## RbTlNiCl6 (P312)
r2SCAN+U+rVV10 results
opposite-spin valence band edge below the VBM: 0.24 eV
fully spin-polarised energy range at the bottom of the conduction band: 0.04 eV